According to r2SCAN+rVV10, hexagonal ZnTi2N (P63/mmc) has a cell volume V (8 atoms) of 103.2 Å³ and a volume per atom of 12.90 Å³.
At the r2SCAN+rVV10 level, HfSnSe4 (P2/m) shows a unit cell volume (6 atoms) of 155.9 Å³ and a volume per atom of 25.98 Å³.
At the r2SCAN+rVV10 level, tetragonal Zr2Hf2O (P4/mmm) shows a unit cell volume (5 atoms) of 91.55 Å³ and a volume per atom of 18.31 Å³.
At the DFT (PBEsol) level, cubic PtRuZrSc (F-43m) shows a volume of the unit cell of 273.1 Å³ and a number of atoms in the cell of 16.